DFT results

With DD-RSH-CAM, we obtain for AgBaI2Br (C2) a calculated smallest direct gap of 4.993 eV.
Calculations on zinc blende indium monophosphide with TM yield a calculated smallest direct gap of 0.864 eV. Experimentally, InP (F-43m) has a band gap of 1.35 eV (300 K).
Calculations on ordered MgSe0.4Te0.6 (R3m) with DFT (PBEsol) yield a calculated smallest direct gap of 1.710 eV.
Calculations on pyrophyllite dehydroxylate (Al2Si4O11) with DD-r2SCANH yield a calculated smallest direct gap of 8.808 eV.